Simulation summary

compound	symmetry	functional	result
monoclinic Al5Zn2Hf	#12	r2SCAN	unit-cell volume 264.6 Å³; number of atoms in the cell 16
NaHF2	R-3m	HSE06	unit-cell volume (hexagonal axes, 12 atoms) 143.9 Å³
cubic VC	-	rev-vdW-DF2	unit-cell volume 71.59 Å³; number of formula units Z 4
orthorhombic TcCoCa2O5	#62	r2SCAN	unit-cell volume 453.2 Å³; number of formula units Z 4